DFT results

Task: estimate the r2SCAN meta-GGA result for beryllium mercury lead selenide (BeHgPbSe4) [Ama2].
Answer: volume of the unit cell 754.5 Å³ and number of atoms in the cell 28

Q: What does r2SCAN+rVV10 give for Pt2AgAu3 [Cmcm]?
A: The cell volume (24 atoms) is 393.6 Å³.

Q: What does HSE06 hybrid DFT give for Rb2GeS3 [C2/m]?
A: The unit cell volume is 763.9 Å³ and the number of formula units Z is 4.

Q: What does DFT (PBEsol) give for Pb3Mg2Se5 [R-3m]?
A: The cell volume V (hexagonal axes) is 753.1 Å³ and the number of atoms in the cell is 30.